Simulation summary

Formula & Theory & Interface energy [J/m²] \\
\hline
ScFe2 on α-Ga2O3(0001) & DFT-r2SCAN & -4.25 \\
cadmium/boron phosphide (110) contact & DFT-r2SCAN & 1.52 \\
CaAg/aluminum nitride (10$\bar{1}$0) contact & DFT-r2SCAN & 1.28 \\
Ti3Pt5 on SiGe(001) & DFT-r2SCAN & 0.56 \\
SrSi on ZnS(110) & DFT-r2SCAN & -1.25 \\
Pt2Si on Si(110), with segregated Al & DFT-r2SCAN & 0.36 \\
Zr$_2$Ni/aluminum nitride (000$\bar{1}$) contact & DFT-r2SCAN & 1.44 \\
RhPb$_2$/6H-SiC(000$\bar{1}$) contact & DFT-r2SCAN & 1.06 \\
Tl on ZnO(0001) & DFT-r2SCAN & 0.90 \\
ZrNi$_2$Ga/silicon(111) contact & DFT-r2SCAN & -0.32 \\
cobalt monosilicide/gallium arsenide (100) contact & DFT-r2SCAN & 1.89 \\
Hf5Si3 on Si(110), with segregated H & DFT-r2SCAN & 0.81 \\
dinickel silicide/3C-SiC(100) contact & DFT-r2SCAN & 1.82 \\
hafnium dihydride/β-Ga$_2$O$_3$(100) contact & DFT-r2SCAN & -3.01 \\
rhenium/indium phosphide (110) contact & DFT-r2SCAN & 1.10 \\
Al on BP(001) & DFT-r2SCAN & 1.32 \\